Calculations on intermetallic Gd2Os in Pnma, #62 with r²SCAN yield a unit cell volume of 292.1 Å³ and a number of formula units Z of 4.
With SevenNet-l3i5 (machine-learned potential), we obtain for Mg5HgSe3Te3 in P3m1, #156 a conventional cell volume (12 atoms) of 374.5 Å³ and a volume per atom of 31.21 Å³.
Calculations on KW3Se9 in P1 with r²SCAN+rVV10 yield a unit-cell volume of 316.7 Å³ and a number of formula units Z of 1.
Calculations on RaLaAgCl6 in P-6 with r²SCAN+rVV10 yield a unit-cell volume (9 atoms) of 237.6 Å³ and a volume per atom of 26.40 Å³.
With LDA, we obtain for Y2IrCuC in P4/mmm a volume of the unit cell of 89.47 Å³, a number of formula units Z of 1 and a volume per atom of 17.89 Å³.
Calculations on MnP-type nickel monogermanide with SevenNet-l3i5 (machine-learned potential) yield a volume of the unit cell (Z = 4) of 108.7 Å³.
Calculations on tantalum tungsten nitride (TaWN2) in Amm2, #38 with MACE-MPA-0 (machine-learned potential) yield a cell volume of 248.3 Å³ and a number of formula units Z of 6.
With r²SCAN, we obtain for niobium phosphide (Nb2P3) in C2/m, #12 a volume of the unit cell (20 atoms) of 355.6 Å³.